Crystal, Symmetry, System, Method, Remark, Result
tetragonal ordered In0.5Ga0.5P, "P4/mmm, tetragonal", -, HSE06, "doubtful: the k-mesh, or the interpolation on it, may be too coarse", density of states within about 0.4 eV of the Fermi level 0.425 states/eV per atom
hexagonal Ir6Ga3Sn2B2, "P-62m, hexagonal", -, r2SCAN, -, elastic constant (C11) 310 GPa; elastic constant (C12) 157 GPa; elastic constant (C13) 120 GPa; elastic constant (C33) 478 GPa; elastic constant (C44) 87.7 GPa
tetragonal La2MgAg4In3, "P-4m2, tetragonal", -, r2SCAN, "metallic, and in good metals electrons carry most of the heat", bulk over shear modulus 4.79; longitudinal sound speed 3.40 km/s; transverse sound speed 1.38 km/s; mean sound speed 1.56 km/s; Debye temperature 160 K; minimum lattice thermal conductivity 0.41 W/(m K)
tetragonal Ti5Mn4Al, "P4/m, tetragonal", -, r2SCAN, -, energy above competing phases 38 meV/atom; states at Fermi level 0.68 per eV per atom
monoclinic Mg(NH3)2I2, "C2/m, monoclinic", -, r2SCAN+rVV10, -, mean Bader basin volume (Mg) 6.0 Å³; mean Bader basin volume (N) 17.1 Å³; mean Bader basin volume (H) 4.1 Å³; mean Bader basin volume (I) 50.3 Å³
rhombohedral Ag3TeI, "R3, rhombohedral", -, HSE06, -, calculated band gap 1.60 eV
hexagonal AlTe, "P63/mmc, hexagonal", evaluated at temperature T = 600 K, r2SCAN+rVV10, -, frequency below which heat is carried (50%) 53 cm-1; frequency below which heat is carried (90%) 86 cm-1
AcWO4F, C2/m, -, r2SCAN, -, "electrons per atom (filled shells, O 2p) 4.8; band centre from the valence band top (filled shells, O 2p) -1.68 eV; electrons per atom (filled shells, F 2p) 5.6; band centre from the valence band top (filled shells, F 2p) -1.57 eV"